Calculated properties

HSE06 hybrid DFT run on Ga5AlAs6 (C222) finished: cell volume V (24 atoms) = 550.7 Å³, volume per atom = 22.95 Å³
r2SCAN meta-GGA run on Au3Ca5 (I4/mcm, No. 140) finished: volume of the conventional unit cell = 888.0 Å³, number of atoms in the cell = 32